DFT results

Crystal, Space group, Functional, net spin moment [μB per atom], experiment
tetragonal lutetium oxide hydroxide, -, r2SCAN+D4, 0.00, -
monoclinic NaLiSiO3, #9, r2SCAN, 0.00, -
inverse spinel FeGa2O4, #74, r2SCAN+rVV10, 0.00, -
UPtIn, P-62m, r2SCAN, 0.00, "saturation moment per atom = 0.0833 μB (Fe2P type, polycrystal, 4.2 K, spontaneous moment)"
orthorhombic Ca4BiBr5, #65, r2SCAN+rVV10, 0.00, -
orthorhombic Bi4O7, #62, r2SCAN+rVV10, 0.00, -
tetragonal Pd2TlBi, #129, PBE, 0.00, -
monoclinic AcBiSb2O8, #5, r2SCAN, 0.00, -
monoclinic Os2ReS4Cl3, #8, PBE, 0.00, -
rhombohedral CaZnGe2O6, #146, r2SCAN, 0.00, -
cubic Eu2Pd6B, #225, r2SCAN, 0.00, -
cubic LiCuO, #216, r2SCAN, 0.00, -